Q: What does HSE06+D3 give for gamma-Si<sub>3</sub>N<sub>4</sub>?
A: The conventional cell volume is 449.1 Å³ and the number of atoms in the cell is 56.